First-principles data

r2SCAN gives Sc substituting for Zr (next to 3 S and 3 Se) in a sheet of Zr2TiS3Se3 (1 out of 6) (remark: doubtful) an electron work function of 6.47 eV.

r2SCAN+rVV10 predicts that BaLaCuS3 (barium lanthanum copper sulfide) (Pnma) (calculated at 300 K) has a median speed of heat-carrying phonons along the highest-κ direction of 1.5 km s⁻¹ and a median phonon lifetime (heat-carrying modes, κ_max direction) of 8.8 ps.

r2SCAN predicts that Pd substituting for Ru (13-fold site) in intermetallic Ti2Ta2NbRu5 (P4/mmm) (1 out of 20) (remark: doubtful: the result may have an error that comes from the set-up or the analysis) has an avg. dopant–NN distance (13 neighbors) of 2.944 Å.

r2SCAN+rVV10 predicts that Nb9VO25 (niobium vanadium oxide) (P-1) has a theoretical density of 5.21 g/cm3, an energy relative to competing phases of 12 meV/atom and a crystal binding energy relative to isolated atoms of 6.77 eV per atom.

LDA predicts that ordered ZnSe0.75Te0.25 (R3m) has an E_form of -0.60 eV per atom.

r2SCAN with the gap of G₀W₀@r2SCAN, with independent particles gives Bi2SnS4 (bismuth tin sulfide) (Pnma) (gap: G0W0, wavelength: 365, period: 100, width: 30, height: 150) a 365 nm refractive index (RI) of the film of 4.16 and an extinction coefficient κ of the film at a wavelength of 365 nm of 2.34.

r2SCAN predicts that YScPt4Si2 (Amm2) has an unscreened intraband plasma energy of 3.66 eV, a lowest unscreened intraband plasma energy over electric-field directions of 2.79 eV, a ħω of the lowest plasmon of 17.64 eV, a percentage of solar radiation absorbed by an opaque slab of 51 %, a daylight transmittance of a 10 nm film of 21 % and a spectral extent of optical hyperbolicity of 0.00 eV.

r2SCAN predicts that CrNiRhPt (Pmmm) has a site-resolved magnetic moment (Cr) of 2.84 Bohr magnetons, a site-resolved magnetic moment (Ni) of -0.85 Bohr magnetons, a site-resolved magnetic moment (Rh) of -0.53 Bohr magnetons and a site-resolved magnetic moment (Pt) of -0.22 Bohr magnetons.